{"formula": "Cd3Th", "sg": "#194", "xc": "r2SCAN", "spectral width of the hyperbolic regime [eV]": 0.00, "⟨ε2^inter⟩ (800–2500 nm)": 45}
{"formula": "Sn2In3PdSr3", "sg": "#189", "xc": "r2SCAN", "spectral width of the hyperbolic regime [eV]": 0.00, "⟨ε2^inter⟩ (800–2500 nm)": 27}
{"formula": "NiAs-type rhodium monotelluride", "xc": "r2SCAN", "spectral width of the hyperbolic regime [eV]": 0.00, "⟨ε2^inter⟩ (800–2500 nm)": 30}
{"formula": "GaIn2Pd2Ba", "sg": "#123", "xc": "r2SCAN", "spectral width of the hyperbolic regime [eV]": 0.00, "⟨ε2^inter⟩ (800–2500 nm)": 28}
{"formula": "GaPt2Sc", "sg": "#139", "xc": "r2SCAN", "spectral width of the hyperbolic regime [eV]": 0.00, "⟨ε2^inter⟩ (800–2500 nm)": 50}
{"formula": "Ni3Sb2Te2", "sg": "#12", "xc": "r2SCAN", "spectral width of the hyperbolic regime [eV]": 0.00, "⟨ε2^inter⟩ (800–2500 nm)": 49}
{"formula": "Au4Mg2YCa", "sg": "#123", "xc": "r2SCAN", "spectral width of the hyperbolic regime [eV]": 0.00, "⟨ε2^inter⟩ (800–2500 nm)": 29}
{"formula": "Pd3Au5", "sg": "Cmmm", "xc": "r2SCAN", "spectral width of the hyperbolic regime [eV]": 0.00, "⟨ε2^inter⟩ (800–2500 nm)": 20}
{"formula": "Ga4Cu6La", "sg": "#187", "xc": "r2SCAN", "spectral width of the hyperbolic regime [eV]": 0.00, "⟨ε2^inter⟩ (800–2500 nm)": 48}
{"formula": "AlRhPt2", "sg": "#65", "xc": "r2SCAN", "spectral width of the hyperbolic regime [eV]": 0.00, "⟨ε2^inter⟩ (800–2500 nm)": 42}
{"formula": "La2RhTl8", "sg": "P4/mmm", "xc": "r2SCAN", "spectral width of the hyperbolic regime [eV]": 0.00, "⟨ε2^inter⟩ (800–2500 nm)": 57}
{"formula": "CuPt6Y", "sg": "#123", "xc": "r2SCAN", "spectral width of the hyperbolic regime [eV]": 0.00, "⟨ε2^inter⟩ (800–2500 nm)": 52}
{"formula": "NiCo3", "sg": "#166", "xc": "r2SCAN", "spectral width of the hyperbolic regime [eV]": 0.00, "⟨ε2^inter⟩ (800–2500 nm)": 38}
{"formula": "InAg2", "sg": "#139", "xc": "r2SCAN", "spectral width of the hyperbolic regime [eV]": 0.00, "⟨ε2^inter⟩ (800–2500 nm)": 24}
{"formula": "InPd4Sr2As3", "sg": "#115", "xc": "r2SCAN", "spectral width of the hyperbolic regime [eV]": 0.00, "⟨ε2^inter⟩ (800–2500 nm)": 30}
{"formula": "Be2Rb3F8", "sg": "#166", "xc": "r2SCAN", "spectral width of the hyperbolic regime [eV]": 0.00, "⟨ε2^inter⟩ (800–2500 nm)": 0.79}
{"formula": "Au2PtFe", "sg": "#99", "xc": "r2SCAN", "spectral width of the hyperbolic regime [eV]": 0.00, "⟨ε2^inter⟩ (800–2500 nm)": 35}
{"formula": "NiPtP", "sg": "P21/m", "xc": "r2SCAN", "spectral width of the hyperbolic regime [eV]": 0.00, "⟨ε2^inter⟩ (800–2500 nm)": 27}
{"formula": "Ag5Te3", "sg": "#140", "xc": "r2SCAN+rVV10", "spectral width of the hyperbolic regime [eV]": 0.33, "⟨ε2^inter⟩ (800–2500 nm)": 2.1}
{"formula": "AlPtEr", "sg": "#62", "xc": "r2SCAN", "spectral width of the hyperbolic regime [eV]": 0.00, "⟨ε2^inter⟩ (800–2500 nm)": 37}
{"formula": "Al2Au2Ba3", "sg": "#71", "xc": "r2SCAN", "spectral width of the hyperbolic regime [eV]": 0.00, "⟨ε2^inter⟩ (800–2500 nm)": 30}
{"formula": "Zn2PtNi2", "sg": "#12", "xc": "r2SCAN", "spectral width of the hyperbolic regime [eV]": 0.00, "⟨ε2^inter⟩ (800–2500 nm)": 41}
{"formula": "La4ZrP5", "sg": "I4", "xc": "r2SCAN+rVV10", "spectral width of the hyperbolic regime [eV]": 0.00, "⟨ε2^inter⟩ (800–2500 nm)": 3.3}
{"formula": "Zn9Pd6Ca2", "sg": "#191", "xc": "r2SCAN", "spectral width of the hyperbolic regime [eV]": 0.00, "⟨ε2^inter⟩ (800–2500 nm)": 31}
{"formula": "Pd3Hf2Mg", "sg": "#123", "xc": "r2SCAN", "spectral width of the hyperbolic regime [eV]": 0.00, "⟨ε2^inter⟩ (800–2500 nm)": 31}
{"formula": "ZnRhMgSr", "sg": "#160", "xc": "r2SCAN", "spectral width of the hyperbolic regime [eV]": 0.00, "⟨ε2^inter⟩ (800–2500 nm)": 30}
{"formula": "CeNi5B2", "sg": "Immm", "xc": "r2SCAN", "spectral width of the hyperbolic regime [eV]": 0.00, "⟨ε2^inter⟩ (800–2500 nm)": 47}
{"formula": "In3CuSc5", "sg": "#193", "xc": "r2SCAN", "spectral width of the hyperbolic regime [eV]": 0.00, "⟨ε2^inter⟩ (800–2500 nm)": 38}
{"formula": "HfTa5", "sg": "Cmmm", "xc": "r2SCAN", "spectral width of the hyperbolic regime [eV]": 0.00, "⟨ε2^inter⟩ (800–2500 nm)": 38}
{"formula": "PtLaGe", "sg": "#109", "xc": "r2SCAN", "spectral width of the hyperbolic regime [eV]": 0.00, "⟨ε2^inter⟩ (800–2500 nm)": 34}
{"formula": "IrRuNb14", "sg": "#65", "xc": "r2SCAN", "spectral width of the hyperbolic regime [eV]": 0.00, "⟨ε2^inter⟩ (800–2500 nm)": 52}
{"formula": "Zn3Cu2Hf3", "sg": "#189", "xc": "r2SCAN", "spectral width of the hyperbolic regime [eV]": 0.00, "⟨ε2^inter⟩ (800–2500 nm)": 29}